{"formula": "Pd6ZnAs", "sg": "P4/mmm", "xc": "r²SCAN", "energy above hull [meV/atom]": 101, "cohesive energy [eV/atom]": 3.90, "states at Fermi level [per eV per atom]": 0.68, "unenhanced Sommerfeld coefficient [mJ/(mol K²)]": 12.80, "density [g/cm³]": 10.94}
{"formula": "Au₂Cu₃Ni₂", "sg": "C2/m", "xc": "r²SCAN", "energy above hull [meV/atom]": 65, "cohesive energy [eV/atom]": 3.95, "states at Fermi level [per eV per atom]": 0.44, "unenhanced Sommerfeld coefficient [mJ/(mol K²)]": 7.21, "density [g/cm³]": 12.87, "formation energy with spin-orbit coupling [eV/atom]": 0.014}
{"formula": "Cu₂GaInO₄", "sg": "P3̄m1", "xc": "r²SCAN", "vibrational entropy (50 K) [J/(mol K)]": 17.6, "vibrational entropy (100 K) [J/(mol K)]": 55.2, "vibrational entropy (200 K) [J/(mol K)]": 125.6, "vibrational entropy (298 K) [J/(mol K)]": 183.2, "vibrational entropy (600 K) [J/(mol K)]": 304.8, "vibrational entropy (1000 K) [J/(mol K)]": 403.2}
{"formula": "AgAuCe", "sg": "P6̄m2", "xc": "r²SCAN", "energy above hull [meV/atom]": 18, "cohesive energy [eV/atom]": 3.96, "states at Fermi level [per eV per atom]": 0.94, "unenhanced Sommerfeld coefficient [mJ/(mol K²)]": 6.63, "density [g/cm³]": 10.44, "formation energy with spin-orbit coupling [eV/atom]": -0.549}
{"formula": "CoCuF₆Ga", "sg": "P3̄1c", "xc": "r2SCAN+U", "isochoric heat capacity (50 K) [J/(mol K)]": 43.2, "isochoric heat capacity (100 K) [J/(mol K)]": 97.2, "isochoric heat capacity (200 K) [J/(mol K)]": 164.7, "isochoric heat capacity (298 K) [J/(mol K)]": 192.6, "isochoric heat capacity (600 K) [J/(mol K)]": 215.1, "isochoric heat capacity (1000 K) [J/(mol K)]": 221.4}
{"formula": "Al₂NRhTi₃", "sg": "Fd3̄m", "xc": "r²SCAN", "energy above hull [meV/atom]": 0.0, "cohesive energy [eV/atom]": 5.64, "states at Fermi level [per eV per atom]": 0.55, "unenhanced Sommerfeld coefficient [mJ/(mol K²)]": 9.10, "density [g/cm³]": 5.54}
{"formula": "HfMg₂Sc", "sg": "P4mm", "xc": "r²SCAN", "energy above hull [meV/atom]": 0.0, "cohesive energy [eV/atom]": 3.49, "states at Fermi level [per eV per atom]": 0.37, "unenhanced Sommerfeld coefficient [mJ/(mol K²)]": 3.48, "density [g/cm³]": 4.97, "formation energy with spin-orbit coupling [eV/atom]": -0.033}
{"formula": "Sc4IrRh3Pt4Zn4", "sg": "P-43m", "xc": "PBEsol+DMFT", "electronic heat capacity coefficient γ [mJ/(mol K²)]": 14.93}
{"formula": "Ca2Ag2Ga", "sg": "Immm", "xc": "r²SCAN", "energy above hull [meV/atom]": 24, "cohesive energy [eV/atom]": 2.93, "states at Fermi level [per eV per atom]": 0.40, "unenhanced Sommerfeld coefficient [mJ/(mol K²)]": 4.65, "density [g/cm³]": 5.15}
{"formula": "AlZn₁₁Zr", "sg": "C2/m", "xc": "r²SCAN", "energy above hull [meV/atom]": 20, "cohesive energy [eV/atom]": 2.09, "states at Fermi level [per eV per atom]": 0.24, "unenhanced Sommerfeld coefficient [mJ/(mol K²)]": 7.3, "density [g/cm³]": 7.26}
{"formula": "Mg₃NbRh₄", "sg": "Pmmm", "xc": "r²SCAN", "energy above hull [meV/atom]": 34, "cohesive energy [eV/atom]": 4.75, "states at Fermi level [per eV per atom]": 0.38, "unenhanced Sommerfeld coefficient [mJ/(mol K²)]": 7.12, "density [g/cm³]": 7.91}
{"formula": "Y3Cu2Zn7", "sg": "R-3m", "xc": "r²SCAN", "energy above hull [meV/atom]": 53, "cohesive energy [eV/atom]": 2.88, "states at Fermi level [per eV per atom]": 0.54, "unenhanced Sommerfeld coefficient [mJ/(mol K²)]": 15.4, "density [g/cm³]": 6.82}
{"formula": "MnCu6Sn", "sg": "Amm2", "xc": "r²SCAN", "energy above hull [meV/atom]": 69, "cohesive energy [eV/atom]": 3.70, "states at Fermi level [per eV per atom]": 0.29, "unenhanced Sommerfeld coefficient [mJ/(mol K²)]": 5.44, "density [g/cm³]": 8.69, "formation energy with spin-orbit coupling [eV/atom]": 0.037}
{"formula": "Ta6IrRh", "sg": "Pm-3", "xc": "PBEsol+DMFT", "electronic heat capacity coefficient γ [mJ/(mol K²)]": 7.808}
{"formula": "Ca₂Pt₆Si", "sg": "C2/m", "xc": "r²SCAN", "energy above hull [meV/atom]": 31, "cohesive energy [eV/atom]": 5.68, "states at Fermi level [per eV per atom]": 0.31, "unenhanced Sommerfeld coefficient [mJ/(mol K²)]": 6.57, "density [g/cm³]": 13.39, "formation energy with spin-orbit coupling [eV/atom]": -0.864}
{"formula": "MnS₂", "sg": "P6₃/mmc", "xc": "PBEsol+DMFT", "electronic heat capacity coefficient γ [mJ/(mol K²)]": 21.390}
{"formula": "Ti4CuGa3", "sg": "P4/mmm", "xc": "r²SCAN", "energy above hull [meV/atom]": 39, "cohesive energy [eV/atom]": 4.32, "states at Fermi level [per eV per atom]": 0.46, "unenhanced Sommerfeld coefficient [mJ/(mol K²)]": 8.64, "density [g/cm³]": 6.36}
{"formula": "C₂TaZr", "sg": "P4/mmm", "xc": "r²SCAN", "energy above hull [meV/atom]": 49, "cohesive energy [eV/atom]": 8.07, "states at Fermi level [per eV per atom]": 0.27, "unenhanced Sommerfeld coefficient [mJ/(mol K²)]": 2.56, "density [g/cm³]": 10.27, "formation energy with spin-orbit coupling [eV/atom]": -0.844}
{"formula": "Ge₃La₂PRh₄", "sg": "P4̄m2", "xc": "r²SCAN", "energy above hull [meV/atom]": 25, "cohesive energy [eV/atom]": 5.48, "states at Fermi level [per eV per atom]": 0.45, "unenhanced Sommerfeld coefficient [mJ/(mol K²)]": 10.6, "density [g/cm³]": 8.52}
{"formula": "CoIr₂Nb", "sg": "Amm2", "xc": "r²SCAN", "energy above hull [meV/atom]": 10, "cohesive energy [eV/atom]": 6.83, "states at Fermi level [per eV per atom]": 0.41, "unenhanced Sommerfeld coefficient [mJ/(mol K²)]": 3.84, "density [g/cm³]": 15.73, "formation energy with spin-orbit coupling [eV/atom]": -0.480}
{"formula": "ThCr2Si2-type SrCo2Si2", "sg": "I4/mmm", "xc": "PBEsol+DMFT", "electronic heat capacity coefficient γ [mJ/(mol K²)]": 5.580}
{"formula": "Ca₃O₆U", "sg": "P2₁/c", "xc": "r²SCAN", "isochoric heat capacity (50 K) [J/(mol K)]": 34, "isochoric heat capacity (100 K) [J/(mol K)]": 92, "isochoric heat capacity (200 K) [J/(mol K)]": 170, "isochoric heat capacity (298 K) [J/(mol K)]": 204, "isochoric heat capacity (600 K) [J/(mol K)]": 236, "isochoric heat capacity (1000 K) [J/(mol K)]": 244}
{"formula": "MnNi₄Zn₃", "sg": "R3̄m", "xc": "r²SCAN", "energy above hull [meV/atom]": 16, "cohesive energy [eV/atom]": 3.53, "states at Fermi level [per eV per atom]": 0.29, "unenhanced Sommerfeld coefficient [mJ/(mol K²)]": 5.52, "density [g/cm³]": 8.58}
{"formula": "Al₅HfNi", "sg": "P4/mmm", "xc": "PBEsol+DMFT", "electronic heat capacity coefficient γ [mJ/(mol K²)]": 5.915}
{"formula": "BaRh6B4", "sg": "P6/mmm", "xc": "r²SCAN", "energy above hull [meV/atom]": 56, "cohesive energy [eV/atom]": 5.83, "states at Fermi level [per eV per atom]": 0.26, "unenhanced Sommerfeld coefficient [mJ/(mol K²)]": 6.7, "density [g/cm³]": 8.38}
{"formula": "CoFeGaV", "sg": "F4̄3m", "xc": "PBEsol+DMFT", "electronic heat capacity coefficient γ [mJ/(mol K²)]": 27.884}
{"formula": "Ni₅Ga₃ alloyed with Zn at 4 of 9 Ga positions", "xc": "r²SCAN", "volume change on forming from the elements [%]": -12.5, "heat of formation [eV/atom]": -0.295, "energy above competing phases [eV/atom]": 0.0018}
{"formula": "PdSe₂", "sg": "P2₁/c", "xc": "PBEsol+DMFT", "electronic heat capacity coefficient γ [mJ/(mol K²)]": 1.509}
{"formula": "a-Ta–Zr–N (61 at.% Ta, 26 at.% Zr and 13 at.% N)", "xc": "r²SCAN", "remark": "a learned potential made the glass; some cells are partly ordered", "vibrational entropy at 300 K [k_B per atom]": 4.29, "zero-point energy [meV/atom]": 33.2}
{"formula": "AuBi₄Rh", "sg": "P4/mmm", "xc": "r2SCAN+rVV10", "energy above hull [meV/atom]": 30, "cohesive energy [eV/atom]": 3.39, "states at Fermi level [per eV per atom]": 0.33, "unenhanced Sommerfeld coefficient [mJ/(mol K²)]": 4.68, "density [g/cm³]": 11.93, "formation energy with spin-orbit coupling [eV/atom]": -0.026}
{"formula": "ScNb3Mn4Be4", "sg": "Pmm2", "case": "double counting: fixed, bands: pbesol, kelvin: 600", "xc": "PBEsol+DMFT at 600 K with a fixed double counting", "magnetic ions' share of the states at the poorer edge of the gap by DMFT, taken as 0 if there is no gap or a wide band sets it [%]": 0.00, "electronic heat capacity coefficient by DMFT [mJ/(mol K²)]": 40}
{"formula": "Co₂Ni₂Pt", "sg": "C2/m", "xc": "r²SCAN", "energy above hull [meV/atom]": 37, "cohesive energy [eV/atom]": 4.94, "states at Fermi level [per eV per atom]": 0.95, "unenhanced Sommerfeld coefficient [mJ/(mol K²)]": 11.25, "density [g/cm³]": 12.18, "formation energy with spin-orbit coupling [eV/atom]": -0.054}